Simulation summary

compound & space group & system & method & remark & result \\
\hline
orthorhombic TiSrCsF$_6$ & No. 74 & - & r2SCAN+U & - & EFG V$_{zz}$ (Cs) 5.14 ×10²¹ V/m²; asymmetry parameter η of the Cs EFG tensor 0.14; magnitude of the Cs quadrupole coupling constant 0.427 MHz; Cs NQR frequency ν$_{NQR}$ (highest line) 0.091 MHz; EFG V$_{zz}$ (Sr) 8.29 ×10²¹ V/m²; asymmetry parameter η of the Sr EFG tensor 0.96 \\
CaHfO$_3$–PbTiO$_3$ heterointerface on a (001) SrTiO$_3$ substrate & - & - & a dielectric-dependent hybrid + SOC & this method failed a lab check: barrier for electrons & conduction band offset E$_c$(PbTiO$_3$) − E$_c$(CaHfO$_3$) -2.877 eV \\
orthorhombic SnCaO$_3$ & No. 74 & hole carriers & HSE06 + SOC & - & maximum PF/τ at 300 K 24 ×10¹⁰ W/(m K² s); maximum PF/τ at 600 K 44 ×10¹⁰ W/(m K² s); maximum PF/τ at 900 K 49 ×10¹⁰ W/(m K² s) \\
IrGe on a GaSb(110) substrate & - & - & r2SCAN & - & specific interface energy γ$_i$ 0.67 J/m2 \\
monoclinic (NH$_4$)$_2$SO$_3$·H$_2$O & No. 14 & - & r2SCAN+rVV10 & - & EFG V$_{zz}$ (S) -20.4 ×10²¹ V/m²; asymmetry parameter η of the S EFG tensor 0.01; magnitude of the S quadrupole coupling constant 34.2 MHz; S NQR frequency ν$_{NQR}$ (highest line) 17.1 MHz \\
hexagonal Laves phase Os$_2$Tm & - & - & r2SCAN & - & Os–Os nearest-neighbor distance 2.54 Å; NN Tm–Os separation 3.08 Å \\
K2Ru3O8 & C2/m & - & HSE06 & - & calculated direct band gap 1.47 eV \\
hexagonal InZr$_6$Sb$_2$ & No. 189 & - & r2SCAN & - & Zr 4d projected DOS at the Fermi level (states/eV per Zr atom) 0.43; In 5s projected DOS at the Fermi level (states/eV per In atom) 0.009; In 5p projected DOS at the Fermi level (states/eV per In atom) 0.051; Sb 5s projected DOS at the Fermi level (states/eV per Sb atom) 0.002; Sb 5p projected DOS at the Fermi level (states/eV per Sb atom) 0.056 \\
Ti12In3Ga & P4/mmm & - & r2SCAN & - & Ga magnetic moment -0.09 Bohr magnetons \\
orthorhombic SrO$_2$ & No. 71 & at 2.5 GPa & WC & - & calculated energy gap 2.23 eV \\
K2MgNpO6 & Fm-3m & - & r2SCAN & - & calculated energy gap 0.00 eV \\
monoclinic Tb$_2$CuS$_2$O$_{12}$H$_4$ & No. 14 & - & r2SCAN shifted to the HSE06 gap & - & static refractive index n(0) 1.67; clamped-ion dielectric permittivity ε(∞) 2.80; n at 589 nm 1.69; long-wavelength birefringence 0.019; optical birefringence at 589 nm 0.022; Abbe number 63 \\
rhombohedral Mo$_3$V$_3$Si$_2$ & No. 155 & - & r2SCAN & - & mass density 7.58 g/cm3; E$_{hull}$ (compound itself excluded from the hull) -23 meV atom⁻¹; cohesive energy of the solid 5.54 eV per atom; Fermi-level density of states 0.38 per eV per atom \\
orthorhombic Hf$_{48}$Mg$_{15}$GeN$_{16}$ & No. 42 & - & PBEsol & - & V/N 17.3 Å3/atom \\
orthorhombic ZnPt$_2$Mg & No. 65 & - & r2SCAN & - & plasma frequency 7.27 eV; v$_F$,rms 11.9 ×10⁵ m/s; λ × ρ$_0$ 11.7 ×10⁻¹⁶ Ω m²; lowest free-carrier plasma energy 6.55 eV; largest intraband plasma frequency 8.38 eV; ρλ product along the best axis 8.76 ×10⁻¹⁶ Ω m² \\
P-3m1 PtTe2(0001) on Fm-3m GeTe(111) & - & - & r2SCAN+rVV10 & - & shortest interatomic distance across the interface 3.05 Å; interface dipole potential 0.0906 eV \\
YH2Cl & P6/mmm & - & PET-MAD-S 1.6 (machine-learned potential) & - & heat of formation -1.25 eV per atom \\
tetragonal AgBaSeF & No. 129 & - & r2SCAN & without LO-TO splitting & highest Γ-point phonon frequency 267 cm^-1 \\
RbBa2P5O15 & Pc & - & r2SCAN & - & C46 3.8 GPa \\
triclinic MnBO$_3$ & No. 2 & - & r2SCAN+U & - & C45 4.8 GPa; C46 -10.6 GPa; C56 -6.3 GPa \\
C11H14N2OS & P-1 & - & r2SCAN+rVV10 & - & C44 10.6 GPa; C55 6.8 GPa; C66 4.7 GPa; C14 1.0 GPa; C15 3.1 GPa; C16 -1.0 GPa \\
SrMgZn2In & Imm2 & - & r2SCAN & - & V/N 23.7 Å3/atom \\
monoclinic BiCsBr$_4$ & No. 14 & - & r2SCAN+rVV10 & - & E$_{hull}$ 44 meV atom⁻¹; cohesive energy of the solid 2.79 eV per atom; mass density 4.76 g/cm3; DFT+SOC formation energy -1.189 eV per atom \\
triclinic CoCuTlCl$_5$ & No. 1 & - & r2SCAN+U+rVV10 & - & V/N 24.5 Å3/atom \\
rhombohedral AgMn$_3$B$_4$O$_{12}$ & No. 155 & - & r2SCAN+U & - & 2p orbital population per O atom (occupied states) 4.9; normalized first moment of the occupied O 2p projected density of states about E$_F$ -4.56 eV \\
cubic SiAs$_2$ & - & hole carriers & r2SCAN + SOC & The undoped crystal's own electrons and holes change the coefficient by 10 μV/K or more up to 10²¹ per cm³ at 300 K, up to 10²¹ at 600 K and up to 10²¹ at 900 K, and the second set's often at heavier doping and lower temperature too. Those values hang on the overlap, and on giving electrons and holes the same relaxation time. r2SCAN can close a real gap. HSE06 gives these bands no gap & 600 K Seebeck coefficient when doped to 1e+18 carriers per cubic centimeter 10 uV/K; 600 K Seebeck coefficient when doped to 1e+19 carriers per cubic centimeter 10 uV/K; 600 K Seebeck coefficient when doped to 1e+20 carriers per cubic centimeter 9 uV/K; 600 K Seebeck coefficient when doped to 1e+21 carriers per cubic centimeter 7 uV/K \\
tetragonal Al$_7$IrY$_2$Ge$_4$ & No. 113 & - & r2SCAN & - & Y 4d projected DOS at the Fermi level (states/eV per Y atom) 0.20; Ir 5d projected DOS at the Fermi level (states/eV per Ir atom) 0.089; Al 3p projected DOS at the Fermi level (states/eV per Al atom) 0.16; Ge 4s projected DOS at the Fermi level (states/eV per Ge atom) 0.022; Ge 4p projected DOS at the Fermi level (states/eV per Ge atom) 0.14 \\
tetragonal Pt$_2$Rh$_5$Mn & No. 139 & - & r2SCAN & - & V/N 14.1 Å3/atom \\
orthorhombic SrTeO$_4$ & No. 60 & - & HSE06 & - & calculated energy gap 4.37 eV \\
Cu3Zn(OH)6Cl2 & R-3m & - & r2SCAN & - & mean phonon frequency ⟨ω⟩ for Cu atoms 194 cm^-1; mean phonon frequency ⟨ω⟩ for Zn atoms 166 cm^-1; mean phonon frequency ⟨ω⟩ for O atoms 454 cm^-1; mean phonon frequency ⟨ω⟩ for H atoms 1658 cm^-1; mean phonon frequency ⟨ω⟩ for Cl atoms 146 cm^-1 \\
monoclinic Cd$_2$Mg$_2$TeSe$_3$ & No. 5 & Mg vacancy & DD-RSH-CAM & further charges may be stable & transition level ε(-2/-1) measured from the VBM 1.54 eV; transition level ε(-2/-1) measured down from the CBM 1.47 eV \\
trigonal TiSeO & No. 144 & - & PBEsol & - & directional harmonic mean hole mass ⟨1/m$_h$*⟩⁻¹ 1.345 m₀; G$_H$ 5.79 GPa; Young's modulus E in the Hill approximation 15.43 GPa; elastic stiffness c11 23.72 GPa; elastic stiffness c12 11.81 GPa \\